Calculated properties

* orthorhombic La₂CoO₄ (lanthanum cobalt oxide) (space group Cmce, #64): DFT-LDA (remark: other calculations of this phase find no net moment) magnetic moment 1.77 μB/formula unit
* tetragonal As₄FO₈Ta (space group P4mm, #99): HSE06 hybrid DFT magnetic moment per formula unit 0.00 μB
* CuV2Te4 (space group C2/m): HSE06 hybrid DFT magnetic moment per formula unit 3.94 μB
* cubic CrCo₂Al intermetallic (space group Fm3̄m, #225): DFT-LDA magnetic moment 3.0 μB per formula unit
* monoclinic Pb₂Te₃ (lead telluride) (space group C2/c, #15): r2SCAN+rVV10 total magnetic moment 0.00 μB/formula unit
* Cr5Te8 (space group P-3m1): HSE06 hybrid DFT net moment 14.71 μB per formula unit
* MnFeNi6 (space group P4/mmm): DFT-LDA total spin moment 9.28 μB per formula unit
* MoBO3 (space group R-3c): r2SCAN meta-GGA total magnetic moment 0.00 μB/formula unit
* tetragonal FePt₃ intermetallic (space group I4/mmm, #139): OFR2 magnetic moment 3.93 μB per formula unit
* cubic B₃GeO₆ (space group Pa3̄, #205): r2SCAN meta-GGA magnetic moment 0.00 μB/formula unit
* SrY3Si8CN13 (space group P3): r2SCAN0 total spin moment per formula unit 0.00 μB
* V4O9 (space group Pnma): r2SCAN+U net magnetic moment 2.00 μB per formula unit
* trigonal Ba₃YNb₂O₉ (barium yttrium niobium oxide) (space group P3̄m1, #164): r2SCAN meta-GGA magnetic moment 0.00 μB/formula unit
* rhombohedral RhCo intermetallic (space group R3̄m, #166): revPBE total spin moment 0.00 μB per formula unit
* rhombohedral Sr₂BiBr (strontium bismuth bromide) (space group R3̄m, #166): r2SCAN+rVV10 net moment per formula unit 0.00 μB
* D03 Fe₃Ga (space group Fm3̄m, #225): DFT (PBE) magnetic moment per formula unit 6.17 μB
* rhombohedral Mg₄HgSe₅ (magnesium mercury selenide) (space group R3m, #160): r2SCAN+rVV10 total magnetic moment 0.00 μB per formula unit
* hexagonal Lu₄Mn₅Fe₃ intermetallic (space group P6₃/mmc, #194): DFT (PBE) (remark: another spin order may be lower) net moment per formula unit 5.5 μB
* monoclinic KSb (potassium antimonide) (space group P2₁/c, #14): LAK magnetic moment per formula unit 0.00 μB
* monoclinic Fe₃CoB₄ (iron cobalt boride) (space group Pm, #6): r2SCAN meta-GGA net moment per formula unit 0.00 μB
* tetragonal SrLa₂Zn₃ intermetallic (space group P4/mmm, #123): r2SCAN meta-GGA net moment 0.00 μB/formula unit
* triclinic CoPt₃Cu₄ intermetallic (space group P1̄, #2): DFT (PBEsol) (remark: another spin order may be lower) magnetic moment per formula unit 1.87 μB
* triclinic C₁₂H₁₂Cl₄CuN₂ (space group P1̄, #2): BEEF-vdW (remark: other calculations of this phase find no net moment) net magnetic moment per formula unit 1.00 μB
* MoMn5Co6 (space group Immm): r2SCAN meta-GGA magnetic moment per formula unit 23.23 μB